Computed values

Task: estimate the GGA-PBEsol result for RhNiCu₂ [Pmm2, #25].
Answer: volume of the unit cell (Z = 1) 47.03 Å³ and volume per atom 11.76 Å³

Task: estimate the r2SCAN+rVV10 result for C₁₀H₆Cl₂N₂S₂ [P1̄, #2].
Answer: volume of the conventional unit cell 535.9 Å³ and number of atoms in the cell 44

Q: What does r²SCAN give for α-ZrSi [Pnma]?
A: The cell volume V is 141.3 Å³ and the number of atoms in the cell is 8.

Q: What does GGA-PBE give for hcp palladium [P6₃/mmc, #194]?
A: The unit cell volume is 30.68 Å³, the number of atoms in the cell is 2 and the volume per atom is 15.34 Å³.

Task: estimate the r²SCAN result for Li₆CdIn [Amm2, #38].
Answer: unit-cell volume (Z = 2) 292.5 Å³

Task: estimate the r²SCAN result for La₃SbN₂ [Pmmn, #59].
Answer: unit cell volume (12 atoms) 295.3 Å³

Task: estimate the vdW-DF-cx result for BaLa₂In₂S₇ [Pbam, #55].
Answer: cell volume 573.1 Å³ and number of formula units Z 2

Q: What does LDA give for Sn₂GePb₂ [R3̄m, #166]?
A: The unit-cell volume (hexagonal axes, 30 atoms) is 970.4 Å³.

Q: What does r2SCAN+rVV10 give for V₅MoMn₄ [P4/mmm, #123]?
A: The conventional cell volume is 121.1 Å³, the number of atoms in the cell is 10 and the volume per atom is 12.11 Å³.

Q: What does LDA give for In₂AlAs₃ [Cm, #8]?
A: The unit cell volume is 256.1 Å³, the number of atoms in the cell is 12 and the volume per atom is 21.34 Å³.

Q: What does r²SCAN give for Y5Cu2 [C2/c]?
A: The unit cell volume is 746.5 Å³ and the number of formula units Z is 4.

Task: estimate the GGA-PBE result for Co₂Ni₂VSi₃ [Pm, #6].
Answer: volume of the conventional unit cell 93.71 Å³ and number of formula units Z 1